DFT results

Crystal; Symmetry; Theory; Intraband plasma frequency [eV]; Root-mean-square Fermi velocity [×10⁵ m/s]; ρλ [×10⁻¹⁶ Ω m²]; ωp,min [eV]; Maximum plasma frequency [eV]; ρλ product along the best axis [×10⁻¹⁶ Ω m²]
La8CoNiRu2; No. 10; r2SCAN; 2.46; 3.20; 28.1; 2.19; 2.76; 23.3
Ba2Pt2In3; C2/m; r2SCAN; 3.54; 4.88; 21.2; 2.60; 4.42; 14.9
La4CoGe2; No. 11; r2SCAN; 2.09; 3.21; 37.5; 1.46; 2.56; 24.7
Ti10NiSnSb4; No. 97; r2SCAN; 1.92; 1.82; 27.0; 1.36; 2.70; 15.0